orthorhombic V2Fe in Cmcm was studied in r²SCAN, where its lowest optical phonon at the zone centre (negative if imaginary) equals 173.1 cm⁻¹. Within MACE-MPA-0 (machine-learned potential), rhombohedral Ti7TaC4 in R3m is found to have a lowest optical phonon at the zone centre (negative if imaginary) of 144.5 cm⁻¹. tetragonal W2IrPt in I4/mmm was studied in MACE-MPA-0 (machine-learned potential), where its lowest optical phonon at the zone centre (negative if imaginary) equals 95.18 cm⁻¹. Within r²SCAN, orthorhombic Ag2SnS2Se in Cmc2_1 is found to have a lowest optical phonon at the zone centre (negative if imaginary) of 24.63 cm⁻¹, a mean lattice thermal conductivity at 300 K of 0.358 W/(m K) and a mean lattice thermal conductivity at 300 K with a single isotope of each element of 0.359 W/(m K). tetragonal tungsten digermanide (WGe2) in I4/mmm (+1% strain applied along the [110] axis) was studied in optB88-vdW, where its lowest optical phonon at the zone centre (negative if imaginary) equals 142.9 cm⁻¹. Within PBEsol, BaSrAl2Ga2O8 in P-3 is found to have a lowest optical phonon at the zone centre (negative if imaginary) of 55.57 cm⁻¹, a mean electronic relative permittivity of 3.321, a long-wavelength refractive index (mean over directions) of 1.822 and a birefringence (extraordinary less ordinary index) of -0.051. Within HSE06, tetragonal ordered In0.4Al0.6P in I-4m2 (pressurized to 1 GPa) is found to have a lowest optical phonon at the zone centre (negative if imaginary) of 61.79 cm⁻¹. tetragonal AgGa2AsS2 in I-4m2 (pressurized to 1 GPa) was studied in MACE-MPA-0 (machine-learned potential), where its lowest optical phonon at the zone centre (negative if imaginary) equals 45.93 cm⁻¹.